DFT results

1. triclinic K₂ZnCr₄O₁₄·2H₂O (No. 2), free carriers (electrons): r²SCAN+SOC (remark: The electrons are so heavy that they may hop rather than move in bands, which the calculation assumes) Seebeck coefficient at 600 K (doping 1e+18 per cm³) -778 μV/K, Seebeck coefficient at 600 K (doping 1e+19 per cm³) -580 μV/K, Seebeck coefficient at 600 K (doping 1e+20 per cm³) -381 μV/K, Seebeck coefficient at 600 K (doping 1e+21 per cm³) -185 μV/K
2. LiInRh4O8 (F-43m), holes: HSE06+SOC Seebeck coefficient at 600 K (doping 1e+18 per cm³) 851 μV/K, Seebeck coefficient at 600 K (doping 1e+19 per cm³) 652 μV/K, Seebeck coefficient at 600 K (doping 1e+20 per cm³) 454 μV/K, Seebeck coefficient at 600 K (doping 1e+21 per cm³) 259 μV/K
3. monoclinic potassium dioxodithiomolybdate (K₂MoO₂S₂) (No. 15), hole-type charge carriers: HSE06+SOC Seebeck coefficient at 600 K (doping 1e+18 per cm³) 705 μV/K, Seebeck coefficient at 600 K (doping 1e+19 per cm³) 506 μV/K, Seebeck coefficient at 600 K (doping 1e+20 per cm³) 308 μV/K, Seebeck coefficient at 600 K (doping 1e+21 per cm³) 111 μV/K
4. Rb2O2 (Immm), holes: HSE06+SOC Seebeck coefficient at 600 K (doping 1e+18 per cm³) 722 μV/K, Seebeck coefficient at 600 K (doping 1e+19 per cm³) 524 μV/K, Seebeck coefficient at 600 K (doping 1e+20 per cm³) 328 μV/K, Seebeck coefficient at 600 K (doping 1e+21 per cm³) 152 μV/K